DFT results

## Ag2WS4 (P-42m)
r2SCAN+rVV10 results
field gradient Vzz (Ag): -5.29 ×10²¹ V/m²
field gradient's asymmetry (Ag): 0.14
field gradient Vzz (W): -10.7 ×10²¹ V/m²
field gradient's asymmetry (W): 0.00
field gradient Vzz (S): -3.53 ×10²¹ V/m²
field gradient's asymmetry (S): 0.72

## trigonal GdYCu₂O₄ (P3̄m1)
r²SCAN results
field gradient Vzz (Cu): -9.08 ×10²¹ V/m²
field gradient's asymmetry (Cu): 0.00
quadrupole coupling size (Cu): 48.3 MHz
highest NQR line (Cu): 24.1 MHz

## hexagonal Sc₂MnAl₃ (P6₃/mmc)
r²SCAN results
field gradient Vzz (Sc): 0.73 ×10²¹ V/m²
field gradient's asymmetry (Sc): 0.00
quadrupole coupling size (Sc): 3.89 MHz
highest NQR line (Sc): 0.833 MHz
field gradient Vzz (Mn): 0.80 ×10²¹ V/m²
field gradient's asymmetry (Mn): 0.00

## monoclinic Ca₂MgRh₂Sn₃ (Cm)
r²SCAN results
field gradient Vzz (Mg): 1.49 ×10²¹ V/m²
field gradient's asymmetry (Mg): 0.28
quadrupole coupling size (Mg): 7.16 MHz
highest NQR line (Mg): 2.12 MHz

## monoclinic VTeS (C2/m)
r2SCAN+rVV10 results
field gradient Vzz (S): -3.04 ×10²¹ V/m²
field gradient's asymmetry (S): 0.23
quadrupole coupling size (S): 5.09 MHz
highest NQR line (S): 2.57 MHz

## trigonal CaBPO₅ (P3₁21)
r²SCAN results
field gradient Vzz (Ca): -4.92 ×10²¹ V/m²
field gradient's asymmetry (Ca): 0.43
quadrupole coupling size (Ca): 4.85 MHz
highest NQR line (Ca): 1.02 MHz
field gradient Vzz (B): -0.91 ×10²¹ V/m²
field gradient's asymmetry (B): 1

## orthorhombic In₅GaSn (Imma)
r²SCAN results
field gradient Vzz (Ga): 4.12 ×10²¹ V/m²
field gradient's asymmetry (Ga): 0.87
quadrupole coupling size (Ga): 17.0 MHz
highest NQR line (Ga): 9.53 MHz
field gradient Vzz (Sn): 3.24 ×10²¹ V/m²
field gradient's asymmetry (Sn): 0.07

## AgBiSCl2 (Cmcm)
r²SCAN results
field gradient Vzz (S): -7.20 ×10²¹ V/m²
field gradient's asymmetry (S): 0.33
quadrupole coupling size (S): 12.1 MHz
highest NQR line (S): 6.15 MHz
field gradient Vzz (Cl): 5.75 ×10²¹ V/m²
field gradient's asymmetry (Cl): 0.32

## orthorhombic TbCoSn (Pnma)
r²SCAN results
field gradient Vzz (Co): 3.72 ×10²¹ V/m²
field gradient's asymmetry (Co): 0.26
quadrupole coupling size (Co): 37.8 MHz
highest NQR line (Co): 8.05 MHz
field gradient Vzz (Sn): 5.07 ×10²¹ V/m²
field gradient's asymmetry (Sn): 0.65

## orthorhombic CaBiGaO₄ (Cmcm)
r²SCAN results
field gradient Vzz (Ca): -3.14 ×10²¹ V/m²
field gradient's asymmetry (Ca): 0.20
quadrupole coupling size (Ca): 3.10 MHz
highest NQR line (Ca): 0.661 MHz
field gradient Vzz (Bi): 29.9 ×10²¹ V/m²
field gradient's asymmetry (Bi): 0.61

## tetragonal Sr₂Pd₃AuSb₄ (P4̄m2)
r²SCAN results
field gradient Vzz (Sr): 1.02 ×10²¹ V/m²
field gradient's asymmetry (Sr): 0.68
quadrupole coupling size (Sr): 7.50 MHz
highest NQR line (Sr): 1.20 MHz

## LiPSeS2 (C2/m)
r²SCAN results
field gradient Vzz (Se): -48.9 ×10²¹ V/m²
field gradient's asymmetry (Se): 0.50

## triclinic C₂₈H₂₆N₂Te₂ (P1̄)
r2SCAN+rVV10 results
field gradient Vzz (N): -8.39 ×10²¹ V/m²
field gradient's asymmetry (N): 0.06
quadrupole coupling size (N): 4.15 MHz
highest NQR line (N): 3.18 MHz
field gradient Vzz (Te): -76.5 ×10²¹ V/m²
field gradient's asymmetry (Te): 0.64

## rhombohedral La₈Bi₃SbTe₄ (R3̄m)
r2SCAN+rVV10 results
field gradient Vzz (Bi): 3.42 ×10²¹ V/m²
field gradient's asymmetry (Bi): 0.01
quadrupole coupling size (Bi): 34.9 MHz
highest NQR line (Bi): 5.81 MHz
field gradient Vzz (Sb): 1.50 ×10²¹ V/m²
field gradient's asymmetry (Sb): 0.00

## ZrTeS (C2/m)
r2SCAN+rVV10 results
field gradient Vzz (Zr): -1.62 ×10²¹ V/m²
field gradient's asymmetry (Zr): 0.88
quadrupole coupling size (Zr): 6.89 MHz
highest NQR line (Zr): 1.86 MHz
field gradient Vzz (Te): -6.14 ×10²¹ V/m²
field gradient's asymmetry (Te): 0.96

## hexagonal Sc₃RhAl₃Ge₂ (P6̄2m)
r²SCAN results
field gradient Vzz (Al): -2.60 ×10²¹ V/m²
field gradient's asymmetry (Al): 0.51
quadrupole coupling size (Al): 9.23 MHz
highest NQR line (Al): 2.65 MHz
field gradient Vzz (Ge): -5.72 ×10²¹ V/m²
field gradient's asymmetry (Ge): 0.00

## rhombohedral RbLi₆TaO₆ (R3̄m)
r²SCAN results
field gradient Vzz (O): 1.03 ×10²¹ V/m²
field gradient's asymmetry (O): 0.60
quadrupole coupling size (O): 0.640 MHz
highest NQR line (O): 0.181 MHz

## Nd2OSeF2 (P63/m)
r²SCAN results
field gradient Vzz (O): 1.25 ×10²¹ V/m²
field gradient's asymmetry (O): 0.15
quadrupole coupling size (O): 0.774 MHz
highest NQR line (O): 0.231 MHz
field gradient Vzz (Se): -4.87 ×10²¹ V/m²
field gradient's asymmetry (Se): 0.76

## orthorhombic SrPd₃Ge₂ (Imma)
r²SCAN results
field gradient Vzz (Sr): 7.34 ×10²¹ V/m²
field gradient's asymmetry (Sr): 0.20
quadrupole coupling size (Sr): 54.1 MHz
highest NQR line (Sr): 8.99 MHz
field gradient Vzz (Ge): 6.95 ×10²¹ V/m²
field gradient's asymmetry (Ge): 0.39

## orthorhombic NaLiPu₂Se₄ (Cmcm)
r2SCAN+rVV10 results
field gradient Vzz (Na): 0.45 ×10²¹ V/m²
field gradient's asymmetry (Na): 0.40
quadrupole coupling size (Na): 1.12 MHz
highest NQR line (Na): 0.575 MHz
field gradient Vzz (Li): 0.05 ×10²¹ V/m²
field gradient's asymmetry (Li): 0.66

## monoclinic Nb₂Se₂S (P2₁/m)
r²SCAN results
field gradient Vzz (S): 2.16 ×10²¹ V/m²
field gradient's asymmetry (S): 0.39
quadrupole coupling size (S): 3.62 MHz
highest NQR line (S): 1.86 MHz

## orthorhombic TlGaSnSe₃ (Cmcm)
r2SCAN+rVV10 results
field gradient Vzz (Sn): 3.61 ×10²¹ V/m²

## monoclinic MnPdAsO₆ (C2/c)
r2SCAN+U results
field gradient Vzz (Mn): -4.76 ×10²¹ V/m²
field gradient's asymmetry (Mn): 0.76
quadrupole coupling size (Mn): 38.0 MHz
highest NQR line (Mn): 10.5 MHz
field gradient Vzz (As): -7.02 ×10²¹ V/m²
field gradient's asymmetry (As): 0.27

## Li2ZrSe2S (Immm)
r²SCAN results
field gradient Vzz (Li): -0.058 ×10²¹ V/m²
field gradient's asymmetry (Li): 0.44
quadrupole coupling size (Li): 0.056 MHz
highest NQR line (Li): 0.029 MHz
field gradient Vzz (Zr): 3.37 ×10²¹ V/m²
field gradient's asymmetry (Zr): 0.57